Compound & Symmetry & Method & Sizes of spin moments (with spin-orbit coupling, Co) [μB] \\
\hline
Ta6CoSn2 & P-62m, no. 189 & r2SCAN & 0.39 \\